formula, symmetry, theory, result
TaMo3Pt2Co2, No. 42, r2SCAN meta-GGA, conventional cell volume (32 atoms) 456.2 Å³; volume per atom 14.26 Å³
Ca3CdF8, No. 65, DFT (PBE), conventional cell volume (24 atoms) 334.8 Å³; volume per atom 13.95 Å³
TiPtZn2, No. 216, r2SCAN meta-GGA, conventional cell volume 232.6 Å³; number of formula units Z 4
PuRu2Si2, No. 139, r2SCAN meta-GGA, conventional cell volume (Z = 2) 168.6 Å³; volume per atom 16.86 Å³
Ca6AlSbO2, Fm-3m, r2SCAN meta-GGA, conventional cell volume (Z = 4) 886.4 Å³; volume per atom 22.16 Å³
alpha-cristobalite GeO2, No. 92, DFT (PBEsol), conventional cell volume (Z = 4) 178.3 Å³; volume per atom 14.85 Å³
MnRhNiGa, Pmmm, DFT-LDA, conventional cell volume 49.05 Å³; number of formula units Z 1; volume per atom 12.26 Å³
CsRbCr2Cl6, No. 4, r²SCAN+rVV10, conventional cell volume 537.6 Å³; number of formula units Z 2; volume per atom 26.88 Å³
Ta4IrZn3, No. 47, HISS, conventional cell volume (Z = 1) 126.1 Å³
MgPtSi, P21/c, r2SCAN meta-GGA, conventional cell volume (Z = 4) 197.4 Å³
CaYNO, No. 123, DFT (PBEsol), conventional cell volume (4 atoms) 55.97 Å³
Ni3Si, No. 194, AM05, conventional cell volume 82.69 Å³; number of formula units Z 2
MgCdGe2P4, No. 82, r2SCAN meta-GGA, conventional cell volume 355.3 Å³; number of formula units Z 2; volume per atom 22.21 Å³
MnS, No. 194, r²SCAN+rVV10, conventional cell volume 67.08 Å³; number of formula units Z 2; volume per atom 16.77 Å³
Ca2Rh3Cu2B4, No. 69, SevenNet-0 (machine-learned potential), conventional cell volume 610.7 Å³; number of formula units Z 4
YPS4, I-4, DFT (PBEsol), conventional cell volume (Z = 2) 264.7 Å³